- LiMg₂Ag₃ (P-3m1, #164): PET-OMAD-S (machine-learned potential) arithmetic mean of the Voigt and Reuss shear moduli 19.04 GPa, Hill-averaged Young's modulus 51.68 GPa, maximum zone-centre vibrational frequency of the computational cell 327.9 cm-1, ΔH_mix relative to MgAg (Pm-3m) and LiAg (Pm-3m) 1.265 meV per atom, Poisson's ratio (Voigt–Reuss–Hill average) 0.357, v_L (polycrystal) 3.720 km s⁻¹
- α-LiAlO₂, -3% uniaxial strain along [0001]: DFT (PBEsol) elastic strain energy 5.983 meV per atom, applied uniaxial stress (σ > 0 for tension) -7.918 GPa
- NaNbN₂ (P2/c, #13): r2SCAN meta-GGA net magnetization 0.00 μB per atom
- Mg₂NiH₄ (P-42₁c, #114): r2SCAN meta-GGA lowest hole effective mass in any crystal direction 0.53 m_e, maximum eigenvalue of the hole effective-mass tensor 1.61 m_e, DOS effective mass m_d* for holes 1.22 m_e, vertical energy spacing from the valence band edge to the next band below 1.23 eV, minimum splitting between the top two valence bands near the VBM 1.13 eV, abs(E_v↑ − E_v↓) 0.00 eV
- fcc Ir (Fm-3m, #225): AM05 bulk modulus 391 GPa [measured: bulk modulus = 371 GPa (polycrystal, 298 K)]
- CaMg₂As₂ (P-3m1, #164): DFT (PBEsol) ε_s 15.7
- FeCoP (P-62m): DFT (PBE) net magnetization 0.70 μB per atom
- Nb-doped WS₂ (10^20.68 cm⁻³) grown at 950 °C with an anion share of 0.9: HSE06 defect energies in mass action log10 hole carrier concentration (cm-3) 20.68, dopant supersaturation 0.0723 eV